According to revPBE+D3(BJ), zinc pyroarsenate in C2/m has a unit-cell volume of 268.8 Å³ and a number of atoms in the cell of 22.